Calculated properties

DFT (r2SCAN) gives La2WN4 [No. 70] (at T = 300 K) a cubic forces at classical thermal displacements percent of harmonic of 14, a four phonon percent of heat carrying phonons scattering of 3 and a tunnelling percent of conductivity of 5.

r2SCAN+rVV10 predicts that Mn(SeO4)2 [No. 12] (at T = 300 K) has a cubic forces at classical thermal displacements percent of harmonic of 16.

DFT (r2SCAN) gives MgRuO4 [No. 30] (at T = 600 K) a cubic forces at classical thermal displacements percent of harmonic of 23, a four phonon percent of heat carrying phonons scattering of 8 and a tunnelling percent of conductivity of 15.

r2SCAN+U predicts that SrMgV(PO4)2 [No. 2] (at T = 300 K) has a cubic forces at classical thermal displacements percent of harmonic of 13, a four phonon percent of heat carrying phonons scattering of 11 and a tunnelling percent of conductivity of 15.

DFT (r2SCAN) gives BiRh3O6 [No. 65] (at T = 300 K) a cubic forces at classical thermal displacements percent of harmonic of 12, a four phonon percent of heat carrying phonons scattering of 10 and a tunnelling percent of conductivity of 1.

r2SCAN+U gives Ni3(BO3)2 [No. 58] (at T = 600 K) a cubic forces at classical thermal displacements percent of harmonic of 19, a four phonon percent of heat carrying phonons scattering of 8 and a tunnelling percent of conductivity of 10.

DFT (r2SCAN) predicts that Ir3Sn7 [No. 229] (at T = 600 K) has a cubic forces at classical thermal displacements percent of harmonic of 23, a four phonon percent of heat carrying phonons scattering of 7 and a tunnelling percent of conductivity of 15.

DFT (r2SCAN) gives Mn2Ga5 [No. 127] (at T = 300 K) a cubic forces at classical thermal displacements percent of harmonic of 20, a four phonon percent of heat carrying phonons scattering of 12 and a tunnelling percent of conductivity of 6.

r2SCAN+rVV10 predicts that Ca2P2Se6 [R-3] (at 300 K) has a cubic forces at classical thermal displacements percent of harmonic of 17, a four phonon percent of heat carrying phonons scattering of 14 and a tunnelling percent of conductivity of 4.

DFT (r2SCAN) predicts that La2Al2GeS8 [No. 36] (at T = 300 K) has a cubic forces at classical thermal displacements percent of harmonic of 17, a four phonon percent of heat carrying phonons scattering of 5 and a tunnelling percent of conductivity of 10.

r2SCAN+rVV10 gives C2H13B11KNO [No. 12] (at T = 300 K) a cubic forces at classical thermal displacements percent of harmonic of 15.

r2SCAN+rVV10 gives GaGeTe [R-3m] (at 300 K) a cubic forces at classical thermal displacements percent of harmonic of 16, a four phonon percent of heat carrying phonons scattering of 9 and a tunnelling percent of conductivity of 0.00.

DFT (r2SCAN) predicts that Sr2Mg2P3 [No. 12] (at T = 600 K) has a cubic forces at classical thermal displacements percent of harmonic of 27, a four phonon percent of heat carrying phonons scattering of 9 and a tunnelling percent of conductivity of 14.

DFT (r2SCAN) predicts that V7S8 [No. 2] (at T = 300 K) has a cubic forces at classical thermal displacements percent of harmonic of 17, a four phonon percent of heat carrying phonons scattering of 3 and a tunnelling percent of conductivity of 3.

r2SCAN+U predicts that Ag2FeAlO4 [No. 164] (at T = 300 K) has a cubic forces at classical thermal displacements percent of harmonic of 16, a four phonon percent of heat carrying phonons scattering of 13 and a tunnelling percent of conductivity of 1.

r2SCAN+rVV10 gives I-Cu2WSe4 (at T = 600 K) a cubic forces at classical thermal displacements percent of harmonic of 25, a four phonon percent of heat carrying phonons scattering of 19 and a tunnelling percent of conductivity of 5.

DFT (r2SCAN) predicts that Ca7Mg2N6 [No. 12] (at T = 300 K) has a cubic forces at classical thermal displacements percent of harmonic of 15, a four phonon percent of heat carrying phonons scattering of 24 and a tunnelling percent of conductivity of 32.

r2SCAN+U gives TiV2O6 [Cm] (at 600 K) a cubic forces at classical thermal displacements percent of harmonic of 21, a four phonon percent of heat carrying phonons scattering of 10 and a tunnelling percent of conductivity of 18.

r2SCAN+rVV10 gives Ca3TeSe2 [No. 164] (at T = 300 K) a cubic forces at classical thermal displacements percent of harmonic of 19, a four phonon percent of heat carrying phonons scattering of 9 and a tunnelling percent of conductivity of 2.

DFT (r2SCAN) gives BaV2SiO8 [No. 147] (at T = 600 K) a cubic forces at classical thermal displacements percent of harmonic of 18, a four phonon percent of heat carrying phonons scattering of 22 and a tunnelling percent of conductivity of 35.

DFT (r2SCAN) predicts that CaZrV2O8 [No. 119] (at T = 300 K) has a cubic forces at classical thermal displacements percent of harmonic of 14, a four phonon percent of heat carrying phonons scattering of 9 and a tunnelling percent of conductivity of 10.

DFT (r2SCAN) gives Ca4TiN4 [No. 2] (at T = 300 K) a cubic forces at classical thermal displacements percent of harmonic of 14, a four phonon percent of heat carrying phonons scattering of 8 and a tunnelling percent of conductivity of 12.

DFT (r2SCAN) gives Ba2Ag(PO4)2 [No. 12] (at T = 300 K) a cubic forces at classical thermal displacements percent of harmonic of 15, a four phonon percent of heat carrying phonons scattering of 10 and a tunnelling percent of conductivity of 5.

r2SCAN+rVV10 predicts that Ga2AlSb3 [No. 119] (at T = 600 K) has a cubic forces at classical thermal displacements percent of harmonic of 24, a four phonon percent of heat carrying phonons scattering of 34 and a tunnelling percent of conductivity of 1.